Computed values

With r²SCAN with spin–orbit coupling, we obtain for holes in CuKS3Zr (space group Cmcm) (remark: The undoped crystal's own electrons and holes change the coefficient by 10 μV/K or more up to 10¹⁹ per cm³ at 900 K, and the second set's often at heavier doping and lower temperature too. Those values hang on the gap, and on giving electrons and holes the same relaxation time. r2SCAN usually makes a gap too narrow. HSE06 gives these bands a gap of 1.49 eV) a Seebeck coefficient S at T = 600 K and doping concentration 1e+18 cm⁻³ of 596 μV K⁻¹, a Seebeck coefficient S at T = 600 K and doping concentration 1e+19 cm⁻³ of 402 μV K⁻¹, a Seebeck coefficient S at T = 600 K and doping concentration 1e+20 cm⁻³ of 207 μV K⁻¹ and a Seebeck coefficient S at T = 600 K and doping concentration 1e+21 cm⁻³ of 55 μV K⁻¹.
Calculations on holes in AuSmSn (space group P63mc) with hybrid DFT (HSE06) yield a Seebeck coefficient S at T = 600 K and doping concentration 1e+18 cm⁻³ of -18 μV K⁻¹, a Seebeck coefficient S at T = 600 K and doping concentration 1e+19 cm⁻³ of -17 μV K⁻¹ and a Seebeck coefficient S at T = 600 K and doping concentration 1e+20 cm⁻³ of -8 μV K⁻¹.